formula	symmetry	method	remark	result	experimental value
CuGdSrTe₂S	Cmcm	r²SCAN+rVV10	-	energy above the hull (EAH) 27 meV atom⁻¹; cohesive energy 4.64 eV per atom; mass density 6.25 g/cc; formation energy with SOC -1.564 eV per atom	-
strontium nickel titanium oxide (Sr₂NiTiO₆)	Fm3̄m	r²SCAN+U	-	energy above the hull (EAH) 68 meV atom⁻¹; mass density 5.62 g/cc	-
sodium silver plutonium selenide (NaAgPuSe₃)	Cmcm	r²SCAN+rVV10	-	energy above the hull (EAH) 35 meV atom⁻¹; cohesive energy 3.87 eV per atom; mass density 6.78 g/cc; formation energy with SOC -1.189 eV per atom	-
CsMnIO6	P312	r²SCAN	-	energy above the hull (EAH) 0.0 meV atom⁻¹; cohesive energy 3.71 eV per atom; mass density 4.52 g/cc; formation energy with SOC -1.230 eV per atom	-
MgSO₃	P2₁/c	r²SCAN	-	energy above the hull (EAH) 91 meV atom⁻¹; cohesive energy 4.64 eV per atom; mass density 2.78 g/cc	-
Cm(OH)₃	P6₃/m	r²SCAN	-	energy above the hull (EAH) 0.0 meV atom⁻¹; cohesive energy 4.75 eV per atom; mass density 7.50 g/cc; total moment μ_tot 0.00 μB per formula unit; formation energy with SOC -1.981 eV per atom	-
Sr3Ca5Mn5Ti3O24	P1	r²SCAN+U	-	energy above the hull (EAH) 26 meV atom⁻¹; mass density 4.81 g/cc	-
ordered VI₁.₅Br₀.₅	C2/m	r²SCAN+U+rVV10	-	energy above the hull (EAH) 12 meV atom⁻¹; mass density 4.98 g/cc; formation energy with SOC -0.856 eV per atom	-
potassium calcium bismuth chloride (KCaBiCl₆)	P3̄1c	r²SCAN+rVV10	-	energy above the hull (EAH) 21 meV atom⁻¹; cohesive energy 3.51 eV per atom; mass density 2.96 g/cc; formation energy with SOC -1.953 eV per atom	-
Cu₂ErPrO₂S₂	P4mm	r²SCAN	4f levels left out	energy above the hull (EAH) 33 meV atom⁻¹; mass density 7.03 g/cc	-
MoF5	C2/m	r²SCAN+U+rVV10	-	energy above the hull (EAH) 0.0 meV atom⁻¹; mass density 3.96 g/cc	density = 3.44 g/cm³ (monoclinic)
alpha-PbO2-type MgH₂	-	r²SCAN	-	energy above the hull (EAH) 0.0 meV atom⁻¹; cohesive energy 2.39 eV per atom; mass density 1.48 g/cc	MgH2 (P42/mnm): cohesive energy = 2.27 eV per atom, density = 1.45 g/cm³
Sc₂Ag₂GeO₆	C2/m	r²SCAN	-	energy above the hull (EAH) 88 meV atom⁻¹; cohesive energy 5.38 eV per atom; mass density 5.11 g/cc	-
potassium copper fluoride (K₃Cu₂F₇)	I4/mmm	r²SCAN+U	-	energy above the hull (EAH) 18 meV atom⁻¹; mass density 3.63 g/cc	-
ZnAu₂(CN)₈·8H₂O	P1̄	r²SCAN+rVV10	-	energy above the hull (EAH) 298 meV atom⁻¹; cohesive energy 4.32 eV per atom; mass density 2.65 g/cc; formation energy with SOC -0.378 eV per atom	-
thallium cadmium nickel fluoride (Tl₃Cd₂NiF₉)	P3̄m1	r²SCAN+U	-	energy above the hull (EAH) 0.0 meV atom⁻¹; mass density 7.47 g/cc; formation energy with SOC -2.202 eV per atom	-